Simulation summary

## Ca3SiO (Pnma), holes
r2SCAN + SOC results
remark: The undoped crystal's own electrons and holes change the coefficient by 10 μV/K or more up to 10¹⁸ per cm³ at 600 K and up to 10¹⁹ at 900 K, and the second set's often at heavier doping and lower temperature too. Those values hang on the gap, and on giving electrons and holes the same relaxation time. r2SCAN usually makes a gap too narrow. HSE06 gives these bands a gap of 0.62 eV
maximum S²σ/τ at 600 K: 23 ×10¹⁰ W/(m K² s)
maximum S²σ/τ at 900 K: 40 ×10¹⁰ W/(m K² s)

## monoclinic TlVO2(SO4)·3H2O (P21), holes in the valence band
r2SCAN + SOC results
remark: The holes are so heavy that they may hop rather than move in bands, which the calculation assumes
maximum S²σ/τ at room temperature: 7.7 ×10¹⁰ W/(m K² s)
maximum S²σ/τ at 600 K: 6.5 ×10¹⁰ W/(m K² s)
maximum S²σ/τ at 900 K: 5.0 ×10¹⁰ W/(m K² s)

## orthorhombic CdAg2GeS4 (Pna21), free carriers (electrons)
HSE06 + SOC results
maximum S²σ/τ at room temperature: 1.8 ×10¹⁰ W/(m K² s)
maximum S²σ/τ at 600 K: 4.8 ×10¹⁰ W/(m K² s)
maximum S²σ/τ at 900 K: 8.5 ×10¹⁰ W/(m K² s)

## GeSiS3 (P21/c), electrons
r2SCAN + SOC results
maximum S²σ/τ at room temperature: 3.1 ×10¹⁰ W/(m K² s)
maximum S²σ/τ at 600 K: 8.9 ×10¹⁰ W/(m K² s)
maximum S²σ/τ at 900 K: 15 ×10¹⁰ W/(m K² s)

## Mg7SiN6 (Ibam), holes
HSE06 + SOC results
maximum power factor divided by relaxation time at room temperature with a Seebeck coefficient magnitude of at least 100 μV/K: 4.5 ×10¹⁰ W/(m K² s)

## tetragonal NbSiAs (P4/nmm), free carriers (electrons)
r2SCAN + SOC results
remark: The undoped crystal's own electrons and holes change the coefficient by 10 μV/K or more up to 10²¹ per cm³ at 300 K, up to 10²¹ at 600 K and up to 10²¹ at 900 K, and the second set's often at heavier doping and lower temperature too. Those values, of which some even have their sign reversed, hang on the overlap, and on giving electrons and holes the same relaxation time. r2SCAN can close a real gap. HSE06 gives these bands no gap
maximum S²σ/τ at room temperature: 9.5 ×10¹⁰ W/(m K² s)
maximum S²σ/τ at 600 K: 11 ×10¹⁰ W/(m K² s)
maximum S²σ/τ at 900 K: 11 ×10¹⁰ W/(m K² s)

## InAl2Sb3 (Cc), electrons
r2SCAN + SOC results
maximum S²σ/τ at room temperature: 23 ×10¹⁰ W/(m K² s)
maximum S²σ/τ at 600 K: 67 ×10¹⁰ W/(m K² s)
maximum S²σ/τ at 900 K: 110 ×10¹⁰ W/(m K² s)

## γ-GaSe (R3m), holes
HSE06 + SOC results
maximum S²σ/τ at room temperature: 5.2 ×10¹⁰ W/(m K² s)
maximum S²σ/τ at 600 K: 13 ×10¹⁰ W/(m K² s)
maximum S²σ/τ at 900 K: 23 ×10¹⁰ W/(m K² s)

## rhombohedral BaNb2O11As2 (R-3m), free carriers (electrons)
r2SCAN + SOC results
maximum S²σ/τ at room temperature: 17 ×10¹⁰ W/(m K² s)
maximum S²σ/τ at 600 K: 41 ×10¹⁰ W/(m K² s)
maximum S²σ/τ at 900 K: 63 ×10¹⁰ W/(m K² s)

## Ba2SnTe2S2 (P21/m), holes
HSE06 + SOC results
maximum S²σ/τ at room temperature: 3.2 ×10¹⁰ W/(m K² s)
maximum S²σ/τ at 600 K: 8.5 ×10¹⁰ W/(m K² s)
maximum S²σ/τ at 900 K: 13 ×10¹⁰ W/(m K² s)

## monoclinic OsSc4Cl4 (C2/c), free carriers (electrons)
HSE06 + SOC results
maximum S²σ/τ at room temperature: 12 ×10¹⁰ W/(m K² s)

## orthorhombic SnLa2O5 (Pbam), free carriers (electrons)
HSE06 + SOC results
maximum S²σ/τ at room temperature: 3.7 ×10¹⁰ W/(m K² s)
maximum S²σ/τ at 600 K: 13 ×10¹⁰ W/(m K² s)
maximum S²σ/τ at 900 K: 24 ×10¹⁰ W/(m K² s)

## Cd2Sn2AsP3 (C2), electrons
HSE06 + SOC results
maximum S²σ/τ at room temperature: 1.1 ×10¹⁰ W/(m K² s)
maximum S²σ/τ at 600 K: 2.8 ×10¹⁰ W/(m K² s)
maximum S²σ/τ at 900 K: 6.1 ×10¹⁰ W/(m K² s)

## rhombohedral Ge4Te3Se (R3m), holes in the valence band
r2SCAN + SOC results
remark: The undoped crystal's own electrons and holes change the coefficient by 10 μV/K or more up to 10¹⁹ per cm³ at 600 K and up to 10²⁰ at 900 K, and the second set's often at heavier doping and lower temperature too. Those values hang on the gap, and on giving electrons and holes the same relaxation time. r2SCAN usually makes a gap too narrow. HSE06 gives these bands a gap of 0.42 eV
maximum S²σ/τ at room temperature: 22 ×10¹⁰ W/(m K² s)
maximum S²σ/τ at 600 K: 60 ×10¹⁰ W/(m K² s)
maximum S²σ/τ at 900 K: 89 ×10¹⁰ W/(m K² s)

## monoclinic Ga2CuAgTe2Se2 (C2), free carriers (electrons)
r2SCAN + SOC results
remark: The undoped crystal's own electrons and holes change the coefficient by 10 μV/K or more up to 10¹⁸ per cm³ at 900 K, and the second set's often at heavier doping and lower temperature too. Those values hang on the gap, and on giving electrons and holes the same relaxation time. r2SCAN usually makes a gap too narrow. HSE06 gives these bands a gap of 1.07 eV
maximum S²σ/τ at room temperature: 1.8 ×10¹⁰ W/(m K² s)
maximum S²σ/τ at 600 K: 6.7 ×10¹⁰ W/(m K² s)
maximum S²σ/τ at 900 K: 15 ×10¹⁰ W/(m K² s)

## monoclinic NaInCr2O8·2H2O (C2/m), holes in the valence band
HSE06 + SOC results
maximum S²σ/τ at room temperature: 14 ×10¹⁰ W/(m K² s)
maximum S²σ/τ at 600 K: 28 ×10¹⁰ W/(m K² s)
maximum S²σ/τ at 900 K: 34 ×10¹⁰ W/(m K² s)

## orthorhombic LiK3P2O7 (C2221), free carriers (electrons)
r2SCAN + SOC results
maximum S²σ/τ at room temperature: 3.0 ×10¹⁰ W/(m K² s)
maximum S²σ/τ at 600 K: 8.6 ×10¹⁰ W/(m K² s)
maximum S²σ/τ at 900 K: 16 ×10¹⁰ W/(m K² s)

## orthorhombic lanthanum zirconium oxide (La2Zr2O7) (Cmc21), free carriers (electrons)
r2SCAN + SOC results
maximum S²σ/τ at room temperature: 6.8 ×10¹⁰ W/(m K² s)
maximum S²σ/τ at 600 K: 12 ×10¹⁰ W/(m K² s)
maximum S²σ/τ at 900 K: 15 ×10¹⁰ W/(m K² s)

## orthorhombic Ru3La2Ge5 (Ibam), free carriers (electrons)
HSE06 + SOC results
maximum S²σ/τ at room temperature: 9.1 ×10¹⁰ W/(m K² s)
maximum S²σ/τ at 600 K: 7.0 ×10¹⁰ W/(m K² s)
maximum S²σ/τ at 900 K: 3.1 ×10¹⁰ W/(m K² s)

## monoclinic LaCO (C2/m), holes in the valence band
r2SCAN + SOC results
maximum S²σ/τ at room temperature: 15 ×10¹⁰ W/(m K² s)
maximum S²σ/τ at 600 K: 32 ×10¹⁰ W/(m K² s)
maximum S²σ/τ at 900 K: 40 ×10¹⁰ W/(m K² s)

## tetragonal CuNaTe (P4/nmm), holes in the valence band
HSE06 + SOC results
maximum power factor divided by relaxation time at room temperature with a Seebeck coefficient magnitude of at least 100 μV/K: 4.6 ×10¹⁰ W/(m K² s)
maximum power factor divided by relaxation time at 600 K with a Seebeck coefficient magnitude of at least 100 μV/K: 23 ×10¹⁰ W/(m K² s)

## rhombohedral Y2SrBa3Sb2O12 (R3), free carriers (electrons)
HSE06 + SOC results
maximum power factor divided by relaxation time at room temperature with a Seebeck coefficient magnitude of at least 100 μV/K: 2.6 ×10¹⁰ W/(m K² s)
maximum power factor divided by relaxation time at 600 K with a Seebeck coefficient magnitude of at least 100 μV/K: 17 ×10¹⁰ W/(m K² s)

## BaCu2SnS4 (P3121), electrons
HSE06 + SOC results
maximum S²σ/τ at room temperature: 1.8 ×10¹⁰ W/(m K² s)
maximum S²σ/τ at 600 K: 4.7 ×10¹⁰ W/(m K² s)
maximum S²σ/τ at 900 K: 7.7 ×10¹⁰ W/(m K² s)

## orthorhombic ZnMg5N4 (Pmmn), free carriers (electrons)
HSE06 + SOC results
maximum S²σ/τ at room temperature: 1.8 ×10¹⁰ W/(m K² s)
maximum S²σ/τ at 600 K: 5.0 ×10¹⁰ W/(m K² s)
maximum S²σ/τ at 900 K: 9.0 ×10¹⁰ W/(m K² s)

## monoclinic V2SnBaO8 (C2/m), free carriers (electrons)
r2SCAN + SOC results
maximum S²σ/τ at room temperature: 16 ×10¹⁰ W/(m K² s)
maximum S²σ/τ at 600 K: 24 ×10¹⁰ W/(m K² s)
maximum S²σ/τ at 900 K: 25 ×10¹⁰ W/(m K² s)

## tetragonal Hf2Ba3Se7 (I4/mmm), free carriers (electrons)
r2SCAN + SOC results
remark: The undoped crystal's own electrons and holes change the coefficient by 10 μV/K or more up to 10¹⁸ per cm³ at 600 K and up to 10¹⁹ at 900 K, and the second set's often at heavier doping and lower temperature too. Those values hang on the gap, and on giving electrons and holes the same relaxation time. r2SCAN usually makes a gap too narrow. HSE06 gives these bands a gap of 0.94 eV
maximum S²σ/τ at room temperature: 6.2 ×10¹⁰ W/(m K² s)
maximum S²σ/τ at 600 K: 14 ×10¹⁰ W/(m K² s)
maximum S²σ/τ at 900 K: 22 ×10¹⁰ W/(m K² s)

## tetragonal CuBaSeF (P4/nmm), free carriers (electrons)
r2SCAN + SOC results
maximum power factor divided by relaxation time at 900 K with a Seebeck coefficient magnitude of at least 100 μV/K: 21 ×10¹⁰ W/(m K² s)

## SrSiP2 (I-42d), holes
HSE06 + SOC results
maximum S²σ/τ at room temperature: 2.8 ×10¹⁰ W/(m K² s)
maximum S²σ/τ at 600 K: 7.5 ×10¹⁰ W/(m K² s)
maximum S²σ/τ at 900 K: 15 ×10¹⁰ W/(m K² s)

## LiDyS2 (R-3m), holes
HSE06 results
maximum S²σ/τ at room temperature: 9.7 ×10¹⁰ W/(m K² s)
maximum S²σ/τ at 600 K: 30 ×10¹⁰ W/(m K² s)
maximum S²σ/τ at 900 K: 58 ×10¹⁰ W/(m K² s)

## monoclinic CaMgAsO4F (C2/c), free carriers (electrons)
r2SCAN + SOC results
maximum S²σ/τ at room temperature: 2.9 ×10¹⁰ W/(m K² s)
maximum S²σ/τ at 600 K: 7.9 ×10¹⁰ W/(m K² s)
maximum S²σ/τ at 900 K: 14 ×10¹⁰ W/(m K² s)

## monoclinic zirconium triselenide (ZrSe3) (P21/m), free carriers (electrons)
r2SCAN + SOC results
remark: The undoped crystal's own electrons and holes change the coefficient by 10 μV/K or more up to 10¹⁸ per cm³ at 600 K and up to 10¹⁹ at 900 K, and the second set's often at heavier doping and lower temperature too. Those values hang on the gap, and on giving electrons and holes the same relaxation time. r2SCAN usually makes a gap too narrow. HSE06 gives these bands a gap of 0.93 eV
maximum S²σ/τ at room temperature: 25 ×10¹⁰ W/(m K² s)
maximum S²σ/τ at 600 K: 61 ×10¹⁰ W/(m K² s)
maximum S²σ/τ at 900 K: 110 ×10¹⁰ W/(m K² s)

## monoclinic bismuth disulfide (BiS2) (P21), free carriers (electrons)
r2SCAN + SOC results
remark: The undoped crystal's own electrons and holes change the coefficient by 10 μV/K or more up to 10¹⁹ per cm³ at 900 K, and the second set's often at heavier doping and lower temperature too. Those values hang on the gap, and on giving electrons and holes the same relaxation time. r2SCAN usually makes a gap too narrow. HSE06 gives these bands a gap of 0.96 eV
maximum power factor divided by relaxation time at 600 K with a Seebeck coefficient magnitude of at least 100 μV/K: 19 ×10¹⁰ W/(m K² s)